First-principles data

crystal; symmetry; method; result
LaRu2Sn2; I4/mmm, no. 139; r²SCAN; "energy above the convex hull 65 meV/atom; E_coh per atom 5.02 eV per atom; Fermi-level density of states 0.47 per eV per atom; unrenormalized Sommerfeld coefficient γ_0 5.50 mJ/(mol K²); density 8.61 g cm⁻³; E_form (SOC) -0.413 eV per atom"
Cu2P4Sr; I4/mmm, no. 139; r²SCAN; "energy above the convex hull 85 meV/atom; E_coh per atom 3.76 eV per atom; Fermi-level density of states 0.25 per eV per atom; unrenormalized Sommerfeld coefficient γ_0 4.20 mJ/(mol K²); density 4.36 g cm⁻³"
HfN2Ti; P4/mmm, no. 123; r2SCAN, harmonic, at constant volume; harmonic phonon specific heat C_ph at 298 K using the r2SCAN functional 77.6 J/(mol K)
Ca4PdZn; P4/mmm; r²SCAN; "energy above the convex hull 46 meV/atom; E_coh per atom 2.64 eV per atom; Fermi-level density of states 0.59 per eV per atom; unrenormalized Sommerfeld coefficient γ_0 8.40 mJ/(mol K²); density 3.15 g cm⁻³"